Calculated properties

Formula & Symmetry & Case & Method & Remark & Result \\
\hline
tetragonal AuZn$_{5}$ & P4/mmm, No. 123 & - & PET-MAD-S 1.6 (machine-learned potential) & - & formation energy -0.04 eV per atom \\
triclinic C$_{38}$H$_{18}$O$_{12}$S$_{2}$ & P$\bar{1}$, No. 2 & - & r2SCAN with spin–orbit coupling & - & valence spin splitting 0.00 meV; valence spin splitting coefficient α 0.00 eV Å; conduction spin splitting 0.00 meV; conduction spin splitting coefficient α 0.00 eV Å \\
ZnSnF6 & R-3 & Zn vacancy, in the growth that favours it most & r2SCAN with HSE06 band edges & - & formation energy with Fermi level at valence band top (charge 0) 5.09 eV; formation energy with Fermi level at valence band top (charge -1) 5.40 eV; formation energy with Fermi level at valence band top (charge -2) 8.37 eV \\
tetragonal LiFe$_{2}$Ga$_{4}$ (101) & P4/mmm, No. 123 & - & DFT-r2SCAN & - & surface energy 1.29 J/m² \\
UDy$_{3}$Rb$_{3}$S$_{8}$ & R$\bar{3}$m, #166 & - & r2SCAN+rVV10 & 4f levels left out & energy above hull 10 meV/atom; density 4.79 g/cm³; net moment without 4f moments 0.00 μB per formula unit; formation energy with spin-orbit coupling -2.081 eV/atom \\
orthorhombic In$_{3}$Al$_{2}$P$_{4}$Sb & Imm2, No. 44 & - & HISS+SOC & - & volume 24.7 Å³ per atom \\
CoTeO4 & P21/c & at 600 K & r2SCAN+U & - & frequency below which heat is carried in 100 nm grains (50%) 104 cm-1; frequency below which heat is carried in 100 nm grains (90%) 241 cm-1 \\
Ba2Ag2Te3 & C2/m & temperature: 300 & DFT-HSE06 & - & lattice thermal conductivity along c at 300 K by the Boltzmann equation in HSE06 0.47 W/(m K) \\
MnZr2TaO8 & C2/m & at 300 K & r2SCAN+U & - & median free path (heat carriers) 16 nm; median speed (heat carriers) 3.2 km/s; median lifetime (heat carriers) 5.1 ps \\
tetragonal Na$_{5}$Pr$_{4}$Si$_{4}$O$_{16}$F & I$\bar{4}$, No. 82 & H in an interstitial position, in the growth that favours it most & r2SCAN with HSE06 band edges & - & formation energy with Fermi level in mid gap 1.29 eV \\
orthorhombic K$_{4}$Li$_{2}$AlGaP$_{4}$ & I222, No. 23 & +0.75% biaxial strain in the (001) plane & DFT-r2SCAN & - & electron effective mass 0.66 electron masses \\
La3CuAg2In3 & P-62m & - & DFT-r2SCAN & metallic, and in good metals electrons carry most of the heat & bulk over shear modulus 2.31; longitudinal sound speed 3.65 km/s; transverse sound speed 1.91 km/s; mean sound speed 2.14 km/s; Debye temperature 217 K; minimum lattice thermal conductivity 0.48 W/(m K) \\
rosiaite-type PbSb$_{2}$O$_{6}$ & - & - & DFT-r2SCAN & - & rms displacement along one axis at 298 K (Pb) 0.100 Å; rms displacement along one axis at 298 K (Sb) 0.069 Å; rms displacement along one axis at 298 K (O) 0.090 Å \\
monoclinic Na$_{2}$VF$_{5}$ & C2/c, No. 15 & - & DFT-HSE06 & - & sizes of the largest moments within atomic spheres (V) 1.53 μB \\
BaZnZr2N4 & Cmcm & electrons & HSE06 with spin–orbit coupling & - & highest power factor over relaxation time (300 K) 3.5 ×10¹⁰ W/(m K² s); highest power factor over relaxation time (600 K) 10 ×10¹⁰ W/(m K² s); highest power factor over relaxation time (900 K) 18 ×10¹⁰ W/(m K² s) \\
cubic K$_{2}$LiGdH$_{6}$ (111) & Fm$\bar{3}$m, No. 225 & - & DFT-r2SCAN & - & surface ionization energy 4.61 eV \\
orthorhombic NiIr$_{2}$Se$_{5}$ & Cmcm, No. 63 & - & r2SCAN+rVV10 & has imaginary modes & most imaginary phonon frequency -43 cm-1; highest phonon frequency 302 cm-1 \\
triclinic RbSeS$_{2}$ & P1, No. 1 & - & r2SCAN+rVV10 & - & electron effective mass 0.89 electron masses \\
orthorhombic BaCaGa$_{4}$ & Imm2, No. 44 & - & DFT-r2SCAN & - & bulk modulus 45 GPa \\
GaAlO3 & Pna21 & at 600 K & DFT-r2SCAN & - & lattice thermal conductivity within one 100 nm grain (a) 2.1 W/(m K); lattice thermal conductivity within one 100 nm grain (b) 1.8 W/(m K); lattice thermal conductivity within one 100 nm grain (c) 1.8 W/(m K) \\
Fm-3m Co2MnSn(100) on R3m ZrCl2(0001) & - & - & r2SCAN+rVV10 with HSE06 band edges & this method failed a lab check: a barrier's change between two metals on one substrate & electron barrier 0.568 eV; hole barrier 0.801 eV \\
monoclinic Ca$_{2}$Sc$_{2}$O$_{5}$ & C2/m, No. 12 & - & MACE-MPA-0 (machine-learned potential) & - & lowest optical phonon at the zone centre (negative if imaginary) 141.8 cm⁻¹ \\
CaCN$_{2}$(11$\bar{2}$0) with an Ag(110) overlayer, lattice match 3 & - & - & r2SCAN+rVV10 & - & shortest distance across 2.40 Å; interface dipole 1.27 eV \\
K2NiF4-type Sr$_{2}$RuO$_{4}$ & - & - & DFT-r2SCAN & - & bulk modulus 147 GPa \\